Simulation summary

* copper disulphide (CuS2) (space group No. 58): r²SCAN+rVV10 unit cell volume 96.84 Å³, number of formula units Z 2
* Hg3 S1 Se2 (space group No. 9): optB88-vdW cell volume 699.5 Å³, number of formula units Z 4